- orthorhombic Ge2O6SiZr (Amm2, #38): DFT (r2SCAN) volume of the unit cell 254.8 Å³, number of atoms in the cell 20
- trigonal C2In2LaN (P-3m1, #164): DFT-PBEsol cell volume V (6 atoms) 89.22 Å³
- monoclinic Ba5Se4SrTe2 (C2/m, #12): DFT-PBEsol volume of the conventional unit cell 870.5 Å³, number of formula units Z 2
- monoclinic Ag2HgS2Se2Sn (C2, #5): hybrid DFT (HSE06) unit cell volume 424.6 Å³, number of atoms in the cell 16
- CaRuCuSi2 (I-4m2): PET-MAD-S 1.6 (machine-learned potential) conventional cell volume 162.2 Å³, number of atoms in the cell 10
- monoclinic K3SSe3Ta (Cm, #8): PET-OMAD-S (machine-learned potential) volume of the unit cell 507.7 Å³, number of formula units Z 2
- monoclinic MoSe2Te2Zr (P2/m, #10): r2SCAN+rVV10 unit-cell volume 154.4 Å³, number of atoms in the cell 6
- tetragonal Ge2NbSi4W2 (I4mm, #107): MACE-MPA-0 (machine-learned potential) unit cell volume 258.5 Å³, number of atoms in the cell 18
- tetragonal AgNb8 (I4/mmm, #139): DFT (r2SCAN) unit-cell volume (Z = 2) 323.8 Å³
- Pb2GeSiP4 (I-4): PET-OMat-S (machine-learned potential) unit cell volume (16 atoms) 384.8 Å³, volume per atom 24.05 Å³
- tetragonal AlRu2Ti (P4/mmm, #123): DFT-PBEsol volume of the unit cell (4 atoms) 54.45 Å³
- ZrSn3Te8 (R-3m): DFT-PBEsol volume of the unit cell (hexagonal axes) 1114 Å³, number of formula units Z 3, volume per atom 30.94 Å³
- monoclinic MoO5P (C2/c, #15): DFT-PBEsol cell volume (28 atoms) 352.4 Å³
- BaYAs (I4/mmm): DFT-PBE conventional cell volume (Z = 4) 350.2 Å³
- tetragonal Al4ScTi2 (I4/mmm, #139): DFT (r2SCAN) unit cell volume (Z = 2) 244.2 Å³
- AlB2-type HfB2 (P6/mmm): PW91 unit cell volume 30.04 Å³, number of formula units Z 1
- Tb3Eu2CuBi3 (P63/mcm): PBE+U unit cell volume (Z = 2) 531.4 Å³
- orthorhombic As4Ba3Ni4 (Pmmm, #47): DFT (r2SCAN) unit-cell volume 236.9 Å³, number of atoms in the cell 11
- tetragonal Nb3W (P4/mmm, #123): PET-OMat-S (machine-learned potential) unit-cell volume 70.57 Å³, number of atoms in the cell 4, volume per atom 17.64 Å³
- cubic Au7Zn (Fm-3m, #225): MS2 unit-cell volume 530.2 Å³, number of formula units Z 4
- hexagonal MoN2Nb (P-6m2, #187): DFT-PBEsol volume of the unit cell (4 atoms) 40.56 Å³
- SrO2 (I4/mmm): MACE-MPA-0 (a learned potential that was trained on PBE), at its own relaxed structure and not DFT's unit cell volume (Z = 2) 88.56 Å³, volume per atom 14.76 Å³
- orthorhombic Cd3Hg2S5 (Imm2, #44): BEEF-vdW conventional cell volume 542.1 Å³, number of atoms in the cell 20
- hexagonal NW (P6_3/mmc, #194): DFT (r2SCAN) unit cell volume 80.68 Å³, number of formula units Z 4, volume per atom 10.09 Å³